r²SCAN shifted to the HSE06 gap gives Rb6PoO6 (R-3) a theoretical absorption edge offset above E_g of 0.50 eV, a direct absorption onset at α = 10 μm⁻¹ of 3.33 eV, a linear absorption coefficient (direct transitions, 589 nm) of 0.00 per μm and a maximum theoretical PV efficiency for a 0.5-micrometer-thick absorber (direct absorption only) of 4.3 %.

r2SCAN gives AsCrS (P2_13) an electron band mass of 1.90 m₀.

MS0 predicts that Ag2F6Zr (P-31m) (remark: doubtful) has a hole effective mass (harmonic mean over directions) of 9.275 m₀.

r2SCAN gives CuIrTa (Imm2) a second-order elastic constant C44 of 145 GPa, a second-order elastic constant C55 of 59.8 GPa and a second-order elastic constant C66 of 148 GPa.

HSE06 gives N on O's site in Sr3P6O6N8 (P-3) a charge-state transition level (0/1+) referenced to the VBM of 0.15 eV, a charge-state transition level (0/1+) under the CBM of 5.86 eV, a charge-state transition level (1−/0) referenced to the VBM of 1.31 eV and a charge-state transition level (1−/0) under the CBM of 4.70 eV.

r²SCAN+rVV10 with HSE06 band edges predicts that Cu(001) on HfO2(−111) (baddeleyite structure) has a Schottky barrier to the conduction band of 1.94 eV.

r²SCAN+rVV10 gives the (0 1 0) surface of AuCoK2O4 (Amm2) (11.1 Å film) a largest local magnetic moment (spin contribution) of 1.626 μ_B.

r2SCAN gives KBiBeF6 (P21/m) an energy above the convex hull of 0.0 meV per atom, a cohesive energy (E_coh) of 4.40 eV atom⁻¹, a calculated density of 4.94 g/cc and a heat of formation with spin-orbit effects included of -2.978 eV atom⁻¹.

HSE06 predicts that the point defect Te(Bi) in BiDyNi (F-43m) (remark: further charges may be stable; 4f levels left out) has a charge-state transition level (0/1+) referenced to the VBM of 0.29 eV and a charge-state transition level (0/1+) under the CBM of 0.02 eV.

HSE06 gives electron transport in O2Pr2Te (I4/mmm) a Seebeck coefficient (1e+18 cm⁻³ doping, 900 K) of -784 μV K⁻¹, a Seebeck coefficient (1e+19 cm⁻³ doping, 900 K) of -586 μV K⁻¹, a Seebeck coefficient (1e+20 cm⁻³ doping, 900 K) of -386 μV K⁻¹ and a Seebeck coefficient (1e+21 cm⁻³ doping, 900 K) of -181 μV K⁻¹.

r2SCAN gives Cl2CsO2P (Pnma) an electric field gradient (EFG) V_zz at oxygen nuclei of 7.64 ×10²¹ V/m², an electric field gradient asymmetry η at the oxygen nucleus of 0.15, a size of the O NMR quadrupolar coupling C_Q of 4.73 MHz and a highest O NQR frequency of 1.41 MHz.

PBEsol predicts that CaO6PbSn2 (P4/mmm) has a relative total energy (Pmm2 phase taken as zero) of 24.45 meV per atom.

r2SCAN predicts that EuO6Ra2Te (Fm-3m) has a real part of the dielectric function at 633 nm of 3.8 and an ε″(633 nm) of 0.00.

HSE06 gives Nb2NiSi2 (P4/mbm) a minimum optical phonon frequency ω_min at the Γ point (imaginary modes negative) of 94.36 cm⁻¹.

OFR2 predicts that the point defect Si(Al) (next to 6 Al, 2 Ir and 5 Pd) in Al4IrPd3 (R3) (1 in 16) has a DOS within ~0.4 eV of E_F of 0.360 states/eV per atom.

PBEsol predicts that Ag2RhTi (I4/mmm) (at 4.5 GPa) (remark: without LO-TO splitting) has a maximum zone-center phonon frequency (no LO-TO splitting) of 245 cm⁻¹.